| Formula | Symmetry | Method | Unit-cell volume (Z = 1) [Å³] |
|---|---|---|---|
| Ca3SeTe2 | P-3m1 | DFT (LDA) | 169.6 |